| compound | symmetry | system | method | remark | no. of unpaired electrons for defect charge 0 | no. of unpaired electrons for defect charge -1 |
|---|---|---|---|---|---|---|
| Sr3Si2As4 | C2/c | Ge_{As} center, 8f site, fractional coordinates 0.25, 0.2, 0.28 | r2SCAN+rVV10 with HSE06 band edges | further charges may be stable | 1 | 0.00 |